{"formula": "K3F2Br", "sg": "Immm, #71", "case": "uniaxial strain ∥ [100]: +1.5%", "xc": "SG4", "total energy per atom referenced to zero strain [meV per atom]": 0.223, "σ (uniaxial, tension positive) [GPa]": 0.292}
{"formula": "(31-1)-oriented Ba2Sn3O8 surface", "sg": "C2/m, #12", "case": "O termination above O and Sn, from the bulk band edges", "xc": "r²SCAN", "surface electron affinity χ [eV]": 3.30}
{"formula": "Li2PbNpS4", "sg": "P2/m, #10", "xc": "r²SCAN", "computed smallest direct gap [eV]": 0.92, "computed Eg (with SOC) [eV]": 0.67}
{"formula": "CaBi2Se4", "sg": "R-3m", "xc": "r2SCAN and r2SCAN+rVV10", "ion-clamped dielectric constant": 10.4, "lattice contribution to the static dielectric constant": 22.9, "refraction index": 3.22, "birefringence": 0.565, "sub-bandgap reflectance": 0.277, "electronic polarizability αe [Å³ per formula unit]": 35.8}
{"formula": "Mg2SnO4", "sg": "P4122", "xc": "HSE06", "computed smallest direct gap [eV]": 4.86, "computed Eg (with SOC) [eV]": 4.75}
{"formula": "Nb2VO6", "sg": "P42/mnm", "xc": "r2SCAN+U", "volumetric mass density [g/cm3]": 5.32}
{"formula": "CuAu8In2", "sg": "C2/m, #12", "xc": "r²SCAN", "atomic volume [Å³ per atom]": 17.8}
{"formula": "Ba2Au3Sn4As", "sg": "P-4m2, #115", "xc": "r²SCAN", "formation enthalpy [eV per atom]": -0.61}
{"formula": "Tl2H2I3Br", "sg": "Fmm2", "case": "+0.5% biaxial strain in the (001) plane", "xc": "r²SCAN", "atomic volume [Å³ per atom]": 33.0}
{"formula": "Ba2Au2Bi", "sg": "Immm, #71", "xc": "r2SCAN+rVV10", "per-atom electron population of the occupied Bi(6p) states": 4.4, "mean energy of the filled bismuth 6p states measured from the Fermi level [eV]": -2.26}
{"formula": "Sc5Ti3N8", "sg": "R-3m, #166", "xc": "r²SCAN", "rigidity modulus [GPa]": 187, "modulus of elasticity in tension [GPa]": 447}
{"formula": "Nb5W5Mo2", "sg": "C2/m, #12", "xc": "r²SCAN", "stiffness coefficient c11 [GPa]": 419, "stiffness coefficient c12 [GPa]": 161, "stiffness coefficient c13 [GPa]": 160, "stiffness coefficient c22 [GPa]": 370, "stiffness coefficient c23 [GPa]": 216, "stiffness coefficient c33 [GPa]": 372}
{"formula": "Ba2YInSe5", "sg": "Cmc21", "xc": "r2SCAN+rVV10", "average Bader volume of Ba [Å^3]": 27.0, "average Bader volume of Y [Å^3]": 15.5, "average Bader volume of In [Å^3]": 20.0, "average Bader volume of Se [Å^3]": 35.6}
{"formula": "Ge1.889Si1.111N4", "sg": "P6_3/m, #176", "case": "randomly substituted solid solution", "xc": "HSE06", "computed Eg (with SOC) [eV]": 4.55, "computed smallest direct gap [eV]": 4.58}
{"formula": "SrCaCo(PO4)2", "sg": "P-1, #2", "xc": "r2SCAN+U", "formation enthalpy [eV per atom]": -2.83}
{"formula": "SrB2S4", "sg": "P2_1/c, #14", "case": "substitutional N impurity at the S site, 4e Wyckoff site, (x, y, z) = (0.47, 0.2, 0.06)", "xc": "r2SCAN with HSE06 band edges", "acceptor ionization energy (0/−) [eV]": 0.78, "(0/−) acceptor level below the conduction band [eV]": 3.04}
{"formula": "Y3Ni2In4", "sg": "P-6, #174", "xc": "r²SCAN", "intraband plasma frequency [eV]": 3.04, "vF,rms [×10⁵ m/s]": 4.75, "figure of merit ρ0λ [×10⁻¹⁶ Ω m²]": 26.1, "lowest free-carrier plasma energy [eV]": 1.60, "maximum Drude plasma frequency [eV]": 4.76, "ρ0λ along the best axis [×10⁻¹⁶ Ω m²]": 11.1}
{"formula": "Y5.333In0.667WO12", "sg": "R-3, #148", "case": "randomly substituted solid solution", "xc": "HSE06", "computed energy gap [eV]": 4.52}
{"formula": "LiCaAlH6", "sg": "P-31c", "xc": "HSE06", "computed energy gap [eV]": 3.91}
{"formula": "Ag3(PO4)2", "sg": "P2_1/c, #14", "xc": "r²SCAN", "K0 [GPa]": 77}
{"formula": "Sr2YbTaO6", "sg": "P21/c", "xc": "r²SCAN", "atomic volume [Å³ per atom]": 13.8}
{"formula": "(010)-oriented LaCO surface", "sg": "C2/m, #12", "case": "LaCO termination above LaCO", "xc": "r²SCAN", "energy of occupied surface states above the valence band maximum [eV]": 0.38, "mean in-plane tensile surface stress [N/m]": 0.0}
{"formula": "MnSO4", "sg": "Cmcm", "xc": "LDA", "formation enthalpy [eV per atom]": -1.62, "observed": "formation enthalpy -1064 kJ/mol (298 K)"}
{"formula": "w-aluminum nitride", "case": "substitutional Mg impurity at the Al site", "xc": "r2SCAN with HSE06 band edges", "remark": "further charges may be stable", "emission linewidth at 300 K for electron capture by the 0 charge state [eV]": 0.56}
{"formula": "Y6CrGe", "sg": "C2/m, #12", "xc": "r²SCAN", "volumetric mass density [g/cm3]": 4.68, "energy relative to the most stable decomposition products [meV per atom]": 73, "energy of cohesion [eV per atom]": 4.25, "electronic DOS g(EF) [per eV per atom]": 0.81}
{"formula": "Hg3SSeTe", "sg": "Imm2", "xc": "PBEsol", "remark": "doubtful: it relaxed to a cell whose proportions differ from the given one's by over 8%", "computed energy gap [eV]": 0.00}
{"formula": "ordered Mg0.8Cd0.2Se", "sg": "P3m1, #156", "case": "n-type carriers", "xc": "HSE06 with spin–orbit coupling", "thermoelectric power (TEP) at 300 K with doping of 1e+18 per cubic centimetre [uV/K]": -311, "thermoelectric power (TEP) at 300 K with doping of 1e+19 per cubic centimetre [uV/K]": -126, "thermoelectric power (TEP) at 300 K with doping of 1e+20 per cubic centimetre [uV/K]": -17}
{"formula": "ZnTi3N2", "sg": "P63/mmc", "xc": "PBEsol with the coupling to phonons", "Sommerfeld constant γ [mJ/(mol K²)]": 6.66}
{"formula": "NaLiMoCl6", "sg": "P-31c, #163", "xc": "r2SCAN+U", "η of the EFG at Mo": 0.00, "size of the Mo NMR quadrupolar coupling CQ [MHz]": 8.30, "highest ν_NQR(Mo) [MHz]": 2.49, "principal EFG component Vzz at the Cl site [×10²¹ V/m²]": 12.1, "η of the EFG at Cl": 0.38, "size of the Cl NMR quadrupolar coupling CQ [MHz]": 23.9}
{"formula": "Mn2FeSn", "sg": "P4/mmm", "xc": "RPA@PBEsol", "remark": "doubtful: it includes the strain energy of another functional's geometry", "formation enthalpy [eV per atom]": 0.05}
{"formula": "Ta3Nb4Au2", "sg": "C2/m, #12", "xc": "r²SCAN", "remark": "metallic, and in good metals electrons carry most of the heat", "ratio of bulk modulus to shear modulus": 3.06, "compressional wave velocity [km s⁻¹]": 4.53, "S-wave velocity VS [km s⁻¹]": 2.16, "mean acoustic wave velocity [km s⁻¹]": 2.43, "Debye temperature [K]": 277, "lower limit of lattice thermal conductivity [W m-1 K-1]": 0.72}
{"formula": "Zn(H2PO4)2·2H2O", "sg": "P2_1/c, #14", "xc": "r2SCAN+rVV10", "ΔE_hull [meV per atom]": 0.0, "energy of cohesion [eV per atom]": 4.27, "volumetric mass density [g/cm3]": 2.68}